## C15H9F5N2O2 in P-1, No. 2
r2SCAN+rVV10 results
average C Bader charge: 0.46 e
average H Bader charge: 0.17 e
average O Bader charge: -1.24 e
average N Bader charge: -1.33 e
average F Bader charge: -0.67 e

## RhSb2 in Pnnm
r²SCAN results
average Rh Bader charge: -0.58 e
average Sb Bader charge: 0.29 e

## C14H8N2O6U in P-1
r2SCAN+rVV10 results
average N Bader charge: -0.51 e
average H Bader charge: 0.09 e
average U Bader charge: 3.10 e
average C Bader charge: 0.28 e
average O Bader charge: -1.13 e

## La2MgAg4Ga3 in P-4m2
r²SCAN results
average La Bader charge: 1.55 e
average Mg Bader charge: 1.44 e
average Ag Bader charge: -0.94 e
average Ga Bader charge: -0.26 e

## Tl2SbSe3 in C2/m, No. 12
r2SCAN+rVV10 results
average Tl Bader charge: 0.60 e
average Sb Bader charge: 1.02 e
average Se Bader charge: -0.74 e

## NiPd5 in Cmmm, No. 65
r²SCAN results
average Ni Bader charge: 0.40 e
average Pd Bader charge: -0.08 e

## Y2Pt3Al9 in C2/c, No. 15
r²SCAN results
average Y Bader charge: 1.45 e
average Pt Bader charge: -4.65 e
average Al Bader charge: 1.23 e

## Ba3MgTaNbO9 in P3m1, No. 156
r²SCAN results
average Ba Bader charge: 1.59 e
average Mg Bader charge: 1.77 e
average Ta Bader charge: 2.95 e
average Nb Bader charge: 2.81 e
average O Bader charge: -1.37 e

## Hf2Rh3Sn2 in R3m, No. 160
r²SCAN results
average Hf Bader charge: 1.71 e
average Rh Bader charge: -1.23 e
average Sn Bader charge: 0.13 e

## LaCu5P3 in Cmcm
r²SCAN results
average La Bader charge: 1.64 e
average Cu Bader charge: 0.23 e
average P Bader charge: -0.93 e

## LaZrCo in P4/nmm, No. 129
r²SCAN results
average La Bader charge: 0.86 e
average Zr Bader charge: 1.07 e
average Co Bader charge: -1.93 e

## MgIn5Sn4 in P4/mmm, No. 123
r²SCAN results
average Mg Bader charge: 1.40 e
average In Bader charge: -0.10 e
average Sn Bader charge: -0.23 e

## MoMnFe in R-3m, No. 166
r²SCAN results
average Mo Bader charge: 0.28 e
average Mn Bader charge: -0.01 e
average Fe Bader charge: -0.27 e

## NaYAt4 in P2/m, No. 10
r2SCAN+rVV10 results
average Na Bader charge: 0.85 e
average Y Bader charge: 1.91 e
average At Bader charge: -0.69 e

## C11H6ClMnO4S in P-1
r2SCAN+rVV10 results
average Mn Bader charge: 1.08 e
average H Bader charge: 0.07 e
average C Bader charge: 0.35 e
average O Bader charge: -1.20 e
average S Bader charge: -0.34 e
average Cl Bader charge: -0.24 e

## Cs4CeNp3Se8 in R-3m
r2SCAN+rVV10 results
average Cs Bader charge: 0.77 e
average Ce Bader charge: 1.80 e
average Np Bader charge: 1.81 e
average Se Bader charge: -1.29 e

## RbPd2S3 in R-3m
r²SCAN results
average Rb Bader charge: 0.83 e
average Pd Bader charge: 0.38 e
average S Bader charge: -0.53 e

## SrZnIn3 in Cmcm
r²SCAN results
average Sr Bader charge: 1.39 e
average Zn Bader charge: -0.40 e
average In Bader charge: -0.33 e

## ordered Hf0.5Zr0.5NiPdIn in P-4m2, No. 115
r²SCAN results
average Hf Bader charge: 1.65 e
average Zr Bader charge: 1.62 e
average Ni Bader charge: -0.71 e
average Pd Bader charge: -1.10 e
average In Bader charge: 0.18 e

## Sr2Cu4ZnGe3 in P-4m2, No. 115
r²SCAN results
average Sr Bader charge: 1.37 e
average Cu Bader charge: -0.28 e
average Zn Bader charge: 0.05 e
average Ge Bader charge: -0.55 e

## TaWMoCr in F-43m
r²SCAN results
average Ta Bader charge: 0.65 e
average W Bader charge: -0.38 e
average Mo Bader charge: -0.37 e
average Cr Bader charge: 0.11 e

## K2Ni12As7 in P-6, No. 174
r²SCAN results
average K Bader charge: 0.68 e
average Ni Bader charge: 0.11 e
average As Bader charge: -0.39 e

## Cd2GeAs4 in Pnma
r²SCAN results
average Cd Bader charge: 0.58 e
average Ge Bader charge: 0.47 e
average As Bader charge: -0.41 e

## beta-beryllium monoxide
r²SCAN results
average Be Bader charge: 1.76 e
average O Bader charge: -1.76 e